Computed values

compound; symmetry; functional; thermal expansion at 300 K (a) [ppm/K]; thermal expansion at 300 K (b) [ppm/K]; thermal expansion at 300 K (c) [ppm/K]; lab value
Ca3BN3; P4/mmm, no. 123; DFT-r2SCAN; 13.8; 13.8; 8.6; -
15R-SiC; -; DFT-r2SCAN; 2.4; 2.4; 2.5; SiC (6H, P63mc): linear thermal expansion coefficient 4.5 10⁻⁶/K (in the basal plane, 300 to 1350 K), linear thermal expansion coefficient 4.7 10⁻⁶/K (along c)